Cs2 F4 Hg1 (I4/mmm, No. 139) by r2SCAN+rVV10 → calculated E_g^dir 3.98 eV
Ac3 As1 Pm2 S3 (P3m1, No. 156) by r2SCAN+rVV10 (remark: 4f moments left out; the magnetic order is undecided) → largest atom-resolved magnetic moment 0.16 μB, magnetization 0.06 T, modulus of the electron spin polarization P(E_F) 4 %, magnetic energy difference ΔE = E_other − E_FM (lowest-energy other order) -1 meV per magnetic atom